At the r²SCAN level, AlInGa4P4Sb2 (C2) shows a conventional cell volume (Z = 2) of 571.9 Å³.
At the GGA-PBEsol level, Cu4InMg (F-43m, cubic) shows a cell volume of 337.4 Å³ and a number of formula units Z of 4.
At the r²SCAN level, As4Fe4SeTe3 (P1, triclinic) shows a volume of the unit cell of 209.0 Å³, a number of formula units Z of 1 and a volume per atom of 17.41 Å³.
At the GGA-PBEsol level, Hf2N3O4Sc3 (Immm, orthorhombic) shows a unit-cell volume (24 atoms) of 306.5 Å³.